When FrI₅Na₄ (C2/m) is calculated with r2SCAN+rVV10, the average net Bader charge per Fr atom is 0.81 e, the average net Bader charge per Na atom is 0.87 e and the average net Bader charge per I atom is -0.86 e. When Sc2ZrZn5 (Amm2) is calculated with DFT-r2SCAN, the average net Bader charge per Sc atom is 1.42 e, the average net Bader charge per Zr atom is 1.28 e and the average net Bader charge per Zn atom is -0.82 e. When MoTaTi (P3m1) is calculated with DFT-r2SCAN, the average net Bader charge per Ti atom is 1.09 e, the average net Bader charge per Ta atom is -0.13 e and the average net Bader charge per Mo atom is -0.96 e. We ran DFT-r2SCAN on Pt3Zn (I4/mmm) and found that its average net Bader charge per Pt atom is -0.26 e and its average net Bader charge per Zn atom is 0.79 e. We ran DFT-r2SCAN on CoTi₃Zn (P2₁/m) and found that its average net Bader charge per Ti atom is 0.89 e, its average net Bader charge per Co atom is -1.73 e and its average net Bader charge per Zn atom is -0.94 e. When GePd₆Sb₂ (P6̄2m) is calculated with DFT-r2SCAN, the average net Bader charge per Pd atom is -0.23 e, the average net Bader charge per Ge atom is 0.46 e and the average net Bader charge per Sb atom is 0.46 e. When FePtCl₆·6H₂O (P1̄) is calculated with r2SCAN+U+rVV10, the average net Bader charge per Fe atom is 1.57 e, the average net Bader charge per Pt atom is 1.08 e, the average net Bader charge per O atom is -1.24 e, the average net Bader charge per H atom is 0.62 e and the average net Bader charge per Cl atom is -0.44 e. When In₂LaMg₆ (P4/mmm) is calculated with DFT-r2SCAN, the average net Bader charge per La atom is 1.41 e, the average net Bader charge per Mg atom is 0.52 e and the average net Bader charge per In atom is -2.28 e. We ran r2SCAN+rVV10 on Bi3Te (Pmm2) and found that its average net Bader charge per Bi atom is 0.16 e and its average net Bader charge per Te atom is -0.47 e. When O₆PuRb₃Sr₂ (C2/m) is calculated with r2SCAN+U, the average net Bader charge per Rb atom is 0.81 e, the average net Bader charge per Sr atom is 1.57 e, the average net Bader charge per Pu atom is 2.52 e and the average net Bader charge per O atom is -1.35 e. We ran DFT-r2SCAN on C₂CoN₇Sr₆ (P2₁2₁2) and found that its average net Bader charge per Sr atom is 1.47 e, its average net Bader charge per Co atom is 0.07 e, its average net Bader charge per C atom is 1.57 e and its average net Bader charge per N atom is -1.72 e. When AlCu₆Zn₃ (P2₁/m) is calculated with DFT-r2SCAN, the average net Bader charge per Cu atom is -0.33 e, the average net Bader charge per Zn atom is 0.17 e and the average net Bader charge per Al atom is 1.50 e. When Hf₄In₃W (P4/mmm) is calculated with DFT-r2SCAN, the average net Bader charge per Hf atom is 0.99 e, the average net Bader charge per W atom is -1.40 e and the average net Bader charge per In atom is -0.86 e. We ran r2SCAN+rVV10 on C₂H₅N₉O (P2₁/c) and found that its average net Bader charge per C atom is 1.65 e, its average net Bader charge per H atom is 0.60 e, its average net Bader charge per O atom is -1.26 e and its average net Bader charge per N atom is -0.56 e. When LaMg₄Pt₂ (P4₂/mnm) is calculated with DFT-r2SCAN, the average net Bader charge per La atom is 1.54 e, the average net Bader charge per Mg atom is 1.43 e and the average net Bader charge per Pt atom is -3.64 e. We ran r2SCAN+rVV10 on Ag₂K₂PuSe₄ (C2/m) and found that its average net Bader charge per K atom is 0.81 e, its average net Bader charge per Ag atom is 0.21 e, its average net Bader charge per Pu atom is 1.80 e and its average net Bader charge per Se atom is -0.96 e. When Ba₃Pd₃Pt (C2/m) is calculated with DFT-r2SCAN, the average net Bader charge per Ba atom is 1.19 e, the average net Bader charge per Pd atom is -0.87 e and the average net Bader charge per Pt atom is -0.98 e. We ran DFT-r2SCAN on Al₄Fe₂Y₃ (P1̄) and found that its average net Bader charge per Y atom is 1.43 e, its average net Bader charge per Fe atom is -1.04 e and its average net Bader charge per Al atom is -0.55 e. We ran DFT-r2SCAN on As₃La₂NiPd₄ (P4̄m2) and found that its average net Bader charge per La atom is 1.63 e, its average net Bader charge per Ni atom is -0.01 e, its average net Bader charge per Pd atom is -0.48 e and its average net Bader charge per As atom is -0.45 e. We ran r2SCAN+rVV10 on yttrium sesquitelluride (P2₁/m) and found that its average net Bader charge per Y atom is 1.85 e and its average net Bader charge per Te atom is -1.23 e. When NbWIrPt (Pmmm) is calculated with DFT-r2SCAN, the average net Bader charge per Nb atom is 1.33 e, the average net Bader charge per W atom is 0.70 e, the average net Bader charge per Ir atom is -0.96 e and the average net Bader charge per Pt atom is -1.07 e. We ran DFT-r2SCAN on AlInS₃ (P6₁) and found that its average net Bader charge per In atom is 1.42 e, its average net Bader charge per Al atom is 2.35 e and its average net Bader charge per S atom is -1.25 e. When BaI₈Sn₃ (R3̄m) is calculated with r2SCAN+rVV10, the average net Bader charge per Ba atom is 1.48 e, the average net Bader charge per Sn atom is 0.97 e and the average net Bader charge per I atom is -0.55 e. When Al₃AmLaO₇ (P2₁) is calculated with DFT-r2SCAN, the average net Bader charge per La atom is 2.20 e, the average net Bader charge per Al atom is 2.55 e, the average net Bader charge per Am atom is 1.63 e and the average net Bader charge per O atom is -1.64 e. When AuCuSb (P4/nmm) is calculated with DFT-r2SCAN, the average net Bader charge per Cu atom is 0.23 e, the average net Bader charge per Au atom is -0.56 e and the average net Bader charge per Sb atom is 0.33 e. When Ta₃TiV₈ (P3m1) is calculated with DFT-r2SCAN, the average net Bader charge per Ti atom is 1.22 e, the average net Bader charge per Ta atom is 0.10 e and the average net Bader charge per V atom is -0.19 e. When C26H20N6 (P-1) is calculated with r2SCAN+rVV10, the average net Bader charge per C atom is 0.23 e, the average net Bader charge per H atom is 0.11 e and the average net Bader charge per N atom is -1.35 e. When CuNi₆Zn₂ (C2/m) is calculated with DFT-r2SCAN, the average net Bader charge per Ni atom is -0.09 e, the average net Bader charge per Cu atom is -0.02 e and the average net Bader charge per Zn atom is 0.29 e. We ran r2SCAN+rVV10 on Cs3Ru2OCl10 (I4/mmm) and found that its average net Bader charge per Cs atom is 0.88 e, its average net Bader charge per Ru atom is 1.63 e, its average net Bader charge per O atom is -0.73 e and its average net Bader charge per Cl atom is -0.52 e. When CdH₂O₈Se₂ (P2₁/c) is calculated with DFT-r2SCAN, the average net Bader charge per Cd atom is 1.49 e, the average net Bader charge per H atom is 0.66 e, the average net Bader charge per Se atom is 2.99 e and the average net Bader charge per O atom is -1.10 e. We ran r2SCAN+rVV10 on calcium tetrafluoroborate (R3̄) and found that its average net Bader charge per Ca atom is 1.77 e, its average net Bader charge per B atom is 2.53 e and its average net Bader charge per F atom is -0.85 e. When VNi2Pt (I-4m2) is calculated with DFT-r2SCAN, the average net Bader charge per V atom is 1.28 e, the average net Bader charge per Ni atom is -0.11 e and the average net Bader charge per Pt atom is -1.06 e.